{"formula": "CaPd8Al4", "sg": "I4/mmm", "xc": "DFT (r2SCAN)", "bulk modulus B0 [GPa]": 143}
{"formula": "Y5Ru19P12", "sg": "P-62m", "xc": "DFT (r2SCAN)", "bulk modulus B0 [GPa]": 223}
{"formula": "Sr2Mg5Zn12", "sg": "R-3m", "xc": "DFT (r2SCAN)", "bulk modulus B0 [GPa]": 50}
{"formula": "GeSeS", "sg": "Pmm2", "xc": "r2SCAN+rVV10", "bulk modulus B0 [GPa]": 30}